Computed values

Zn6PtCo (space group Fmmm)
functional: r2SCAN
magnitude of ms(Co) with SOC: 1.62 μ_B

AuSrO2 (space group C2/m)
functional: r2SCAN
magnetization M: 0.00 Bohr magnetons per atom

CrCaGe3 (space group P63/mmc)
functional: r2SCAN
remark: metallic, and in good metals electrons carry most of the heat
ratio of bulk modulus to shear modulus: 1.45
vl: 5.00 km/s
vt: 3.00 km/s
mean sound speed: 3.32 km/s
Debye temp.: 371 K
minimum lattice contribution to the thermal conductivity: 0.86 W/mK

Ir3LaSi2 (space group Imma)
functional: r2SCAN
average interband contribution to Im(ε) in the 800–2500 nm range: 25

BiNa2SbSe4 (space group I-4m2)
functional: r²SCAN+rVV10
magnitude of e²qQ/h at the Sb site: 1.09 MHz
highest zero-field quadrupole resonance frequency of the Sb nuclei: 0.327 MHz

Al2CuMo (space group P4/mmm), biaxially strained by -2.4% in the (100) plane
functional: PBEsol
calculated band gap: 0.00 eV

monoclinic Ga2O3, magnesium incorporated on the gallium sublattice paired with sulfur incorporated on the oxygen sublattice
functional: r2SCAN
trap level Et − Ev (3+/1+): 0.79 eV
trap level Et − Ev (1+/1-): 1.12 eV

monoclinic AlNbO4(110) grown on cubic LaAlO3(110)
functional: r²SCAN+rVV10
work of interfacial separation: 2.07 J/m²
shortest interatomic distance across the interface: 1.86 Å
interface dipole Δ: 0.623 eV

Sn2VBaF8 (010) surface (space group P-1), t_film = 11.0 Å
functional: HISS
maximum local spin moment: 2.389 μ_B

K3NaBe2H8 (space group P-3m1)
functional: HSE06
calculated band gap: 5.61 eV

Hf2Gd2O7 (space group C2/m), at T = 600 K
functional: r2SCAN
median mean free path Λ of thermal energy carriers: 15 nm
median group velocity vg of the heat carriers: 2.5 km/s
median relaxation time of heat-carrying phonons: 5.9 ps

elpasolite ScNaCs2F6
functional: r2SCAN
ratio of bulk modulus to shear modulus: 1.89
vl: 4.02 km/s
vt: 2.24 km/s
mean sound speed: 2.49 km/s
Debye temp.: 287 K
minimum lattice contribution to the thermal conductivity: 0.71 W/mK

AlIr4Mn3 (space group Pmmm)
functional: r2SCAN
compression modulus: 235 GPa

InSc7 (space group Fm-3m)
functional: AM05
wavenumber of the lowest-lying optical phonon at the Brillouin zone centre (negative if imaginary): 89.61 cm^-1

Cs2Cr2UO15N2 (space group P-1)
functional: r2SCAN
distance to the convex hull: 0.0 meV/atom
atomization energy per atom: 4.73 eV atom⁻¹
ρ: 3.82 g/cm3
DFT+SOC formation energy: -1.729 eV atom⁻¹

Sc4RhIr (space group C2/c)
functional: r2SCAN
Vzz(Rh): -13.8 ×10²¹ V/m²
Rh-site field-gradient asymmetry parameter: 0.62

Zn2PdMg3 (space group P4/mmm)
functional: r2SCAN
bare plasma frequency ωpl: 7.03 eV
vF,rms: 11.0 ×10⁵ m/s
resistivity–mean free path product (ρλ): 11.5 ×10⁻¹⁶ Ω m²
lowest plasma frequency ωp: 6.35 eV
highest plasma frequency ωp in any direction: 7.35 eV
best-axis ρλ: 11.0 ×10⁻¹⁶ Ω m²

Zn2PuP2 (space group P-3m1)
functional: r2SCAN
Fermi-level density of states: 0.19 per eV per atom

MoInO4 (space group C2/c), at T = 600 K
functional: r²SCAN+U
median mean free path Λ of thermal energy carriers: 6.0 nm
median group velocity vg of the heat carriers: 2.9 km/s
median relaxation time of heat-carrying phonons: 2.0 ps

SnFeNiMgSe4 (space group Pmmm)
functional: r²SCAN+rVV10
E_form: -0.59 eV atom⁻¹

AuRbPo (space group P63/mmc)
functional: r²SCANh
E_form: -0.69 eV atom⁻¹

CuKSe (space group P63/mmc)
functional: r2SCAN
calculated lowest direct bandgap: 0.61 eV

Mo2ZrO8 (space group P-3m1), arsenic incorporated on the molybdenum sublattice, doped with 16.7% arsenic
functional: HSE12s
total spin moment ms of the cell: 1 μ_B
maximum local spin moment: 0.688 μ_B

Cs3SeO4F (space group I4/mcm)
functional: SCAN
calculated band gap: 4.78 eV

AlAs(110) with a Bi overlayer
functional: r²SCAN with HSE06 band edges
remark: this method failed a lab check: a barrier's change between two contacts on one III–V crystal; this method failed a lab check: a barrier's change between two nitrides or other such compounds on Si or Ge
Schottky barrier height for electrons: 1.01 eV
Schottky barrier height for holes: 0.98 eV

RuMgLaSrO6 (space group Pc)
functional: r2SCAN
elastic tensor component C11: 264 GPa
elastic tensor component C12: 104 GPa
elastic tensor component C13: 114 GPa
elastic tensor component C22: 227 GPa
elastic tensor component C23: 81.0 GPa
elastic tensor component C33: 257 GPa

IrAgBr6 (space group C2/m)
functional: r²SCAN+rVV10
Vzz(Ag): -2.01 ×10²¹ V/m²

AuAsTeO6 (space group P-31c)
functional: r2SCAN
maximum ρλ over the transport axes: 203 ×10⁻¹⁶ Ω m²

cubic Mg2Sn(111)/TiO2(101) (P42/mnm) heterointerface
functional: r²SCAN+rVV10 with HSE06 band edges
valence band offset ΔEv (positive if lower in TiO2): 3.22 eV
conduction band offset ΔEc (positive if lower in TiO2): -0.111 eV

Ca4Th3UN8 (space group R-3m)
functional: r2SCAN
average Bader volume of Ca: 12.9 Å3
average Bader volume of Th: 19.1 Å3
average Bader volume of U: 17.1 Å3
average Bader volume of N: 16.9 Å3

Pd3Pt2 (space group I4/mmm)
functional: r2SCAN
d(log moment)/d(log volume): 3.38
bulk modulus under hydrostatic loading: 212 GPa

Fe3Ir2 (space group C2/m)
functional: r2SCAN
bare plasma frequency ωpl: 3.21 eV
vF,rms: 2.95 ×10⁵ m/s
resistivity–mean free path product (ρλ): 15.2 ×10⁻¹⁶ Ω m²
lowest plasma frequency ωp: 2.77 eV
highest plasma frequency ωp in any direction: 3.43 eV
best-axis ρλ: 13.0 ×10⁻¹⁶ Ω m²